Computed values

- tetragonal Ba2PtCuN in P4/mmm: GGA-PBEsol unit-cell volume (Z = 1) 120.8 Å³
- monoclinic Sr2CaIrO6 in P2_1/c: GGA-PBEsol (remark: not the ground state) unit-cell volume (20 atoms) 270.9 Å³
- monoclinic Ce3Si2S8I in C2/c: r²SCAN unit-cell volume (56 atoms) 1374 Å³
- rhombohedral Zr8O7Se8S in R3: r²SCANh unit-cell volume (hexagonal axes, Z = 3) 1248 Å³
- tetragonal CoRuAl2 in P4/mmm: r²SCAN+rVV10 unit-cell volume (4 atoms) 49.08 Å³, volume per atom 12.27 Å³
- Mn2Ni4GaSi in R-3m: r²SCAN unit-cell volume (hexagonal axes, Z = 3) 279.8 Å³
- triclinic C15H12CuIN2O in P-1: r²SCAN+rVV10 unit-cell volume (64 atoms) 696.3 Å³
- cubic HfNb2Mo in F-43m: r²SCAN unit-cell volume (Z = 4) 289.0 Å³
- rhombohedral LiIBr2 in R-3m: r²SCAN unit-cell volume (hexagonal axes) 378.2 Å³, number of atoms in the cell 12
- orthorhombic Al4GeO4 in Cmc2_1: GGA-PBEsol unit-cell volume (Z = 4) 563.4 Å³
- cubic Rb2LiInF6 in Fm-3m: HSE unit-cell volume (Z = 4) 606.0 Å³
- monoclinic LuWN3 in C2/c: SevenNet-l3i5 (machine-learned potential) unit-cell volume 610.7 Å³, number of formula units Z 8, volume per atom 15.27 Å³
- hexagonal Cu6SnGe in P-6m2: r²SCAN unit-cell volume 106.0 Å³, number of formula units Z 1
- rock-salt LiBr in Fm-3m: PBE+D3 unit-cell volume 160.6 Å³, number of atoms in the cell 8
- tetragonal Zn3WN4 in I-42m: GGA-PBEsol unit-cell volume 192.9 Å³, number of formula units Z 2
- HfZr3C2Te2 in P3m1: r²SCAN unit-cell volume (8 atoms) 144.5 Å³